| formula | symmetry | case | theory | remark | E_f [eV per atom] | observed |
|---|---|---|---|---|---|---|
| CdZn2S2Se | I-4m2 | - | PBEsol | - | -0.7 | - |
| gadolinium aluminate (GdAlO3) | Imma | - | PBE | - | -3.2 | GdAlO3 (perovskite, Pnma): formation enthalpy -1785 kJ/mol (298 K) |
| W4S5SeTe2 | Cm | - | r2SCAN | doubtful: it includes the strain energy of another functional's geometry | -0.6 | - |
| KSiB3 | Cm | - | r2SCAN+rVV10 | - | 0.0 | - |
| strontium tellurite (SrTeO3) | Ama2 | - | BEEF-vdW | - | -2.0 | - |
| LiRhIrSb | P4/nmm | no spin | r2SCAN | - | -0.5 | - |
| KLi2GdAs2 | P-3m1 | - | r2SCAN | - | -1.1 | - |
| K2LiAlN2 | Ibam | - | r2SCAN | - | -0.6 | - |
| lead(II) bromide (PbBr2) | Pnnm | - | optB86b-vdW | - | -0.9 | PbBr2 (Pnma): formation enthalpy -277.4 kJ/mol, or -0.9584 eV/atom (298 K) |
| Ca5Tl4F2 | I4/mmm | - | r2SCAN+rVV10 | - | -1.5 | - |
| RbFeTe2O8 | C2/m | - | r2SCAN+U | - | -1.3 | - |
| Cs2AgTcBr6 | Fm-3m | - | r2SCAN | - | -1.1 | - |
| TaOs2Zn | Fm-3m | - | r2SCAN | - | -0.2 | - |
| Re3N | P-6m2 | - | r2SCAN | - | -0.1 | - |
| Mg2Rh3Bi | Immm | - | r2SCAN | - | -0.4 | - |
| YIO4 | P2/c | - | HSE06 | - | -1.5 | - |
| ZrTi2Sn | P42/mmc | no spin | r2SCAN | - | -0.3 | - |
| CmBO3 | P21 | - | r2SCAN | - | -3.2 | - |
| NiCl2 | I212121 | - | PBE | - | -0.5 | NiCl2 (R-3m): formation enthalpy -305.3 kJ/mol (298 K) |
| LiAgO | Cmme | - | r2SCAN | - | -1.1 | - |
| Rb2HfO3 | Cmcm | - | r2SCAN | - | -2.7 | - |
| TiTa2Al | P4/mmm | - | PBEsol | - | -0.1 | - |
| LaRuP | Pnma | - | BEEF-vdW | - | -0.9 | - |
| TiMnFeAl | F-43m | - | r2SCAN | - | -0.3 | - |